DFT results

Zr2PdCu [Amm2] by r²SCAN => field gradient Vzz (Pd) 9.76 ×10²¹ V/m², field gradient's asymmetry (Pd) 0.16, quadrupole coupling size (Pd) 156 MHz, highest NQR line (Pd) 46.5 MHz, field gradient Vzz (Cu) 3.99 ×10²¹ V/m², field gradient's asymmetry (Cu) 0.17
Ba4CuGa4 [P42/nmc] by r²SCAN => field gradient Vzz (Ba) 3.61 ×10²¹ V/m², field gradient's asymmetry (Ba) 0.89, quadrupole coupling size (Ba) 20.6 MHz, highest NQR line (Ba) 11.6 MHz, field gradient Vzz (Cu) -7.56 ×10²¹ V/m², field gradient's asymmetry (Cu) 0.00
Ba2PtGe [Amm2] by r²SCAN => field gradient Vzz (Ge) 2.24 ×10²¹ V/m², quadrupole coupling size (Ge) 10.6 MHz, highest NQR line (Ge) 1.68 MHz
FeSe4O10 [Pnc2] by r²SCAN+U => field gradient Vzz (Fe) -3.19 ×10²¹ V/m², field gradient's asymmetry (Fe) 0.49
ZnRhF5 [C2/c] by r²SCAN => field gradient Vzz (Zn) -5.95 ×10²¹ V/m², field gradient's asymmetry (Zn) 0.08, quadrupole coupling size (Zn) 17.6 MHz, highest NQR line (Zn) 5.26 MHz, field gradient Vzz (Rh) -6.34 ×10²¹ V/m², field gradient's asymmetry (Rh) 0.95
Sr6Ge2ON [P2_1/c] by r²SCAN+rVV10 => field gradient Vzz (Ge) -1.30 ×10²¹ V/m², field gradient's asymmetry (Ge) 0.34, quadrupole coupling size (Ge) 6.18 MHz, highest NQR line (Ge) 1.02 MHz, field gradient Vzz (O) -0.08 ×10²¹ V/m², field gradient's asymmetry (O) 1
CaYbAsBr [R3m] by r²SCAN+rVV10 => field gradient Vzz (Ca) 1.53 ×10²¹ V/m², field gradient's asymmetry (Ca) 0.00, quadrupole coupling size (Ca) 1.51 MHz, highest NQR line (Ca) 0.323 MHz, field gradient Vzz (As) 3.83 ×10²¹ V/m², field gradient's asymmetry (As) 0.00
C36H30Ge2O2 [P-1] by r²SCAN+rVV10 => field gradient Vzz (Ge) 14.9 ×10²¹ V/m², field gradient's asymmetry (Ge) 0.07, quadrupole coupling size (Ge) 70.4 MHz, highest NQR line (Ge) 11.7 MHz, field gradient Vzz (O) 28.2 ×10²¹ V/m², field gradient's asymmetry (O) 0.60
Tl2Rh2SnS6 [P-31m] by r²SCAN => field gradient Vzz (Tl) -10.4 ×10²¹ V/m², field gradient's asymmetry (Tl) 0.00, field gradient Vzz (Rh) 1.71 ×10²¹ V/m², field gradient's asymmetry (Rh) 0.00, field gradient Vzz (Sn) 7.88 ×10²¹ V/m², field gradient's asymmetry (Sn) 0.00
Ba2AgAu4Ga3 [P-4m2] by r²SCAN => field gradient Vzz (Ba) -2.28 ×10²¹ V/m², field gradient's asymmetry (Ba) 0.36, quadrupole coupling size (Ba) 13.0 MHz, highest NQR line (Ba) 6.63 MHz, field gradient Vzz (Ag) 5.62 ×10²¹ V/m², field gradient's asymmetry (Ag) 0.00
Mg2FeWO6 [P21/c] by r²SCAN+U => field gradient Vzz (Mg) -1.86 ×10²¹ V/m², field gradient's asymmetry (Mg) 0.31, quadrupole coupling size (Mg) 8.97 MHz, highest NQR line (Mg) 2.64 MHz, field gradient Vzz (Fe) 11.0 ×10²¹ V/m², field gradient's asymmetry (Fe) 0.56
Ni3RhIr [P-1] by r²SCAN => field gradient Vzz (Rh) 1.44 ×10²¹ V/m²
Mg2Ag3Zn3 [Pmmm] by r²SCAN => field gradient Vzz (Mg) -0.16 ×10²¹ V/m², field gradient's asymmetry (Mg) 0.96, quadrupole coupling size (Mg) 0.792 MHz, highest NQR line (Mg) 0.211 MHz
CsTlUBr6 [P-31c] by r²SCAN+U => field gradient Vzz (Br) 8.84 ×10²¹ V/m², field gradient's asymmetry (Br) 0.62, quadrupole coupling size (Br) 66.0 MHz, highest NQR line (Br) 35.1 MHz
Mg3Al2N4 [C2/c] by r²SCAN => field gradient Vzz (Al) 1.41 ×10²¹ V/m², field gradient's asymmetry (Al) 0.87, quadrupole coupling size (Al) 4.99 MHz, highest NQR line (Al) 1.35 MHz
HfMn4Ge6 [Fmm2] by r²SCAN => field gradient Vzz (Hf) 20.3 ×10²¹ V/m², field gradient's asymmetry (Hf) 0.56, quadrupole coupling size (Hf) 1654 MHz, highest NQR line (Hf) 343 MHz
Ni2Pt2Cu [Immm] by r²SCAN => field gradient Vzz (Ni) 1.42 ×10²¹ V/m², quadrupole coupling size (Ni) 5.57 MHz, highest NQR line (Ni) 2.88 MHz, field gradient Vzz (Cu) -3.09 ×10²¹ V/m², field gradient's asymmetry (Cu) 0.18
C3H9AlCl2OSi [P2_1/c] by r²SCAN+rVV10 => field gradient Vzz (O) -6.35 ×10²¹ V/m², field gradient's asymmetry (O) 0.58, quadrupole coupling size (O) 3.93 MHz, highest NQR line (O) 1.11 MHz
La2Ni16Ga [R3m] by r²SCAN => field gradient Vzz (Ga) -0.17 ×10²¹ V/m², field gradient's asymmetry (Ga) 0.00, quadrupole coupling size (Ga) 0.707 MHz, highest NQR line (Ga) 0.354 MHz
MgNiGa4O8 [R3m] by r²SCAN+U => field gradient Vzz (Mg) -0.032 ×10²¹ V/m², field gradient's asymmetry (Mg) 0.00, quadrupole coupling size (Mg) 0.152 MHz, highest NQR line (Mg) 0.046 MHz, field gradient Vzz (Ni) -0.091 ×10²¹ V/m², field gradient's asymmetry (Ni) 0.00
VGaAl2 [I4/mmm] by r²SCAN => field gradient Vzz (V) -6.32 ×10²¹ V/m², field gradient's asymmetry (V) 0.00, quadrupole coupling size (V) 7.95 MHz, highest NQR line (V) 1.70 MHz, field gradient Vzz (Ga) 10.4 ×10²¹ V/m², field gradient's asymmetry (Ga) 0.00
BaLaCuTeSe2 [Pnma] by r²SCAN+rVV10 => field gradient Vzz (Te) 7.87 ×10²¹ V/m², field gradient's asymmetry (Te) 0.43
PdZn2Al6 [Immm] by r²SCAN => field gradient Vzz (Pd) 0.80 ×10²¹ V/m², field gradient's asymmetry (Pd) 0.54, quadrupole coupling size (Pd) 12.8 MHz, highest NQR line (Pd) 3.65 MHz
Sr3Rh2Zn3 [Pnma] by r²SCAN => field gradient Vzz (Rh) 3.07 ×10²¹ V/m², field gradient's asymmetry (Rh) 0.82